DFT results

Ge2Si in Imm2, orthorhombic
functional: DFT-PBE
unit cell volume: 272.0 Å³
number of formula units Z: 4

perite (PbBiO2Cl)
functional: r2SCAN+rVV10
cell volume: 385.2 Å³
number of atoms in the cell: 20

TiRhPdIn intermetallic in I-4m2, tetragonal
functional: DFT-r2SCAN
unit cell volume (8 atoms): 126.6 Å³

zirconium ruthenium boride (Zr2Ru6B) in Fm-3m, cubic
functional: DFT-r2SCAN
unit cell volume (Z = 4): 516.6 Å³